amorphous O-La-Al (20 at.% La and 20 at.% Al, balance O), gallium-for-lanthanum substitution by hybrid DFT (HSE06) (remark: this method missed its lab check; a learned potential made the glass; only 3 of 6 sites gave a value) → standard deviation over sites of the vertical level above valence band (charge +1 to 0) 0.20 eV
amorphous O-Ta (28.6 at.% Ta, balance O), osmium-for-tantalum substitution by hybrid DFT (HSE06) (remark: this method missed its lab check; a learned potential made the glass) → standard deviation over sites of the vertical level above valence band (charge -3 to -2) 0.60 eV
amorphous HfSiO4, C on O's site by hybrid DFT (HSE06) (remark: this method missed its lab check; a learned potential made the glass) → standard deviation over sites of the vertical level above valence band (charge -2 to -1) 0.58 eV
amorphous O-Zr (33.3 at.% Zr, balance O), titanium-for-zirconium substitution by hybrid DFT (HSE06) (remark: this method missed its lab check; a learned potential made the glass) → standard deviation over sites of the vertical level above valence band (charge +1 to 0) 0.20 eV, standard deviation over sites of the vertical level above valence band (charge 0 to -1) 0.17 eV, standard deviation over sites of the vertical level above valence band (charge -1 to 0) 0.23 eV, standard deviation over sites of the vertical level above valence band (charge -2 to -1) 0.25 eV